Computed values

## AlAu₄Mg [C2/m, No. 12]
r2SCAN meta-GGA results
11 component of the elastic stiffness tensor in Voigt notation: 180 GPa
12 component of the elastic stiffness tensor in Voigt notation: 117 GPa
13 component of the elastic stiffness tensor in Voigt notation: 99.7 GPa
22 component of the elastic stiffness tensor in Voigt notation: 133 GPa
23 component of the elastic stiffness tensor in Voigt notation: 115 GPa
33 component of the elastic stiffness tensor in Voigt notation: 160 GPa

## Sb₃Sr₄ [I-43d, No. 220]
rMS-RPBEl results
density of electronic states g(E) within roughly 0.4 eV on either side of the Fermi level: 0.779 states/eV per atom